| Crystal | Symmetry | System | Functional | Remark | Result |
|---|---|---|---|---|---|
| Ni4O5Zn | C2/m, no. 12 | - | r2SCAN+U and HSE06 | - | frequency of the strongest IR mode 360 1/cm; integrated intensity of the strongest infrared absorption band 1688 km/mol; total infrared intensity 5725 km/mol; highest infrared-active longitudinal optical mode frequency 588 1/cm |
| CsMnF4 | P4/n | - | r2SCAN+U | - | elastic modulus c16 2.5 GPa |
| AlIn3N3P | P3m1, no. 156 | point defect O_N (next to 1 Al), substitution level 1/12 | DFT (LDA) | - | density of states N(E) averaged over approximately E_F ± 0.4 eV 0.124 states/eV per atom |
| P2VW | P-3m1, no. 164 | - | DFT-r2SCAN | - | D(E_F) with spin-orbit interaction 0.48 per eV per atom; cohesive energy per atom with spin-orbit coupling (SOC) 5.40 eV/atom |
| InSb2Ti8 | C2/m, no. 12 | - | DFT-r2SCAN | - | occupation n_5s per Sb atom 1.5; occupied Sb 5s band centre relative to E_F -10.39 eV; occupation n_5p per Sb atom 3.8; occupied Sb 5p band centre relative to E_F -3.77 eV |
| PtCrTaO6 | P42nm | - | PBEsol+U | signs depend on the cell's orientation | piezo coefficient d15 -0.7 pC/N; piezo coefficient d31 0.1 pC/N; piezo coefficient d33 -1.5 pC/N |
| Cu2Ge | P-62m, no. 189 | - | DFT (LDA) | - | heat of formation 0.15 eV/atom |
| CdHg3O4 | I-42m, no. 121 | - | DFT-r2SCAN | - | volume 17.5 Å^3/atom |
| Ag3BO3 | R-3c, no. 167 | point defect v_Ag, equilibrated with the crystal's decomposition phases | r2SCAN with HSE06 band edges | further charges may be stable | ΔE_f(q = 0) with the Fermi energy at the VBM 1.18 eV; ΔE_f(q = -1) with the Fermi energy at the VBM 1.99 eV |
| CdGeAs1.25P0.75 | I-42d | random alloy | r2SCAN+rVV10 | - | ΔE_mix 4.1 meV per atom; ΔH_mix/[x(1 − x)] 0.035 eV per shared site; crystal density 5.25 g cm⁻³; volume in excess of the Vegard's law prediction -0.1 % |
| Mo5NbPt2 | P-4m2, no. 115 | neutral point defect v_Mo (site 1 of 2), relative to the pure elements, supercell of 32 atoms | DFT-r2SCAN | - | ΔE_f 1.68 eV |
| Ba2F2Se | I4/mmm, no. 139 | at T = 600 K | r2SCAN+rVV10 | - | lattice thermal conductivity κ_L 1.9 W/mK; κ_L (isotopically pure) 1.9 W/mK; lattice thermal conductivity at a grain size of 100 nm 1.6 W/mK; thermal diffusivity due to phonons 1.1 mm²/s; constant-volume heat capacity 1.70 MJ/(m³ K); heat-capacity-weighted relative anharmonic linewidth (% of phonon frequency) 4.4 |
| K3PuO4(OH)2·2H2O | P2_1/c, no. 14 | - | r2SCAN+U | - | Pu spin moment magnitude (with SOC) 0.91 μB; total spin mag. moment incl. SO coupling 0.95 μB per formula unit |
| Zr59Ta34Ni7 metallic glass (at.%) | - | - | DFT-r2SCAN | a learned potential made the glass | mass per unit volume 9.577 g cm⁻³; average CN 12.383; bond length (mean) 3.091 Å; formation energy E_f 0.112 eV/atom |
| Ag3GaY2 | Pmm2, no. 25 | - | DFT-r2SCAN | - | elastic modulus c44 35.9 GPa; elastic modulus c55 16.4 GPa; elastic modulus c66 26.8 GPa |
| HfS4Ti | P2_1, no. 4 | - | DFT-PBEsol | - | volume 18.2 Å^3/atom |
| C15 Laves phase BaPd2 | Fd-3m | (100) surface, ending in half a plane of Pd over Ba | DFT-r2SCAN | - | surface energy per unit area 0.93 J/m2 |
| Mg3CdZn2Se6 | Cm | neutral F interstitial, 36-atom cell, from the pure elements | SevenNet-l3i5 (machine-learned potential) | - | ΔE_f -3.17 eV |
| Bi3PdZr2 | P-4m2, no. 115 | - | DFT-r2SCAN | - | density of states N(E) averaged over approximately E_F ± 0.4 eV 0.545 states/eV per atom |
| C2NbY2 | C2/c, no. 15 | - | DFT-r2SCAN | - | optical absorption per unit volume of a small spherical particle in water between 400 and 700 nm 16 μm²/μm³; optical absorption per unit volume of a small spherical particle in water between 700 and 1350 nm 9.0 μm²/μm³ |
| NiO6SSr | P312, no. 149 | - | DFT-HSE06 | - | calculated E_g 3.07 eV |
| CN2O2Y2 | P-3m1, no. 164 | electron carriers | HSE06 + spin-orbit coupling | - | maximum power factor per unit relaxation time (PF/τ) for Seebeck magnitudes ≥ 100 μV/K at 600 K 11 ×10¹⁰ W/(m K² s) |
| Ge3SiO4Se4 | P-4 | - | DFT-HSE06 | - | calculated E_g 2.91 eV |
| C3Hf4Zn | P6_3/mmc, no. 194 | - | DFT-r2SCAN | - | D(E_F) with spin-orbit interaction 0.21 per eV per atom; cohesive energy per atom with spin-orbit coupling (SOC) 6.92 eV/atom |
| Ac2MgO6V | R-3, no. 148 | - | r2SCAN+U | - | Curie point temperature 20 K; mean-field transition temperature T_MF 26 K; T_CW 26 K; width of the magnon spectrum 20 meV; magnon stiffness constant D 67 meV Å²; micromagnetic exchange constant 0.22 pJ/m |
| LaCo12B6 | R-3m | - | DFT-r2SCAN | - | shear modulus of elasticity 121 GPa; tensile modulus 304 GPa; Poisson ratio 0.26; crystal density 7.97 g cm⁻³; bulk modulus of elasticity 209 GPa; universal anisotropy index A^U 0.13 |
| Al2Co15Pr2 | R-3m, no. 166 | - | DFT-r2SCAN | - | Bader partial charge averaged over Pr sites 1.45 e; Bader partial charge averaged over Co sites -0.40 e; Bader partial charge averaged over Al sites 1.54 e |
| MnNbO6Ra2 | I4/mmm, no. 139 | - | r2SCAN + spin-orbit coupling | - | magnetocrystalline anisotropy constant 0.80 MJ/m³; magnetic anisotropy ΔE 0.70 meV per magnetic atom |
| Zn2Cd3HgO6 | P1 | - | DFT-r2SCAN | - | compression modulus 117 GPa |
| BrH2Y | P-3m1, no. 164 | - | r2SCAN+rVV10 | - | ΔE(VB1–VB2) 1.65 eV |
| Cr3Hf2N6Nb | P3m1, no. 156 | - | DFT-r2SCAN | - | heat of formation -1.24 eV/atom |
| IrMoNbTi | F-43m, no. 216 | - | DFT-PBEsol | - | volume 15.4 Å^3/atom |